{"formula": "Mg2 Mn1 O3", "sg": "Immm", "xc": "r²SCAN + spin-orbit coupling", "magnetic anisotropy constant [MJ/m³]": 0.019, "magnetic anisotropy energy [meV per magnetic atom]": 0.0069}
{"formula": "copper zinc silicon selenide", "sg": "Pmn2₁", "case": "silicon on the zinc site (Si_Zn), at the chemical potential limit most favorable to the defect", "xc": "r²SCAN with HSE06 band edges", "remark": "further charges may be stable", "formation energy with Fermi level at valence band top (charge +2) [eV]": 0.77, "formation energy with Fermi level at valence band top (charge +1) [eV]": 1.30, "formation energy with Fermi level at valence band top (charge 0) [eV]": 2.02}